First-principles data

HfCu4Au (F-43m) by r2SCAN -> magnetization M 0.00 μB per atom